First-principles data

compound & space group & system & method & single-atom carbon binding energy in the host [eV] & ΔV on adding one C atom [Å^3] & total magnetic moment of the cell with one extra C atom relative to the pristine cell [Bohr magnetons] \\
\hline
Pt2Ge5 & C2/c & interstitial C & DFT-r2SCAN & -2.48 & 10.4 & 0.00 \\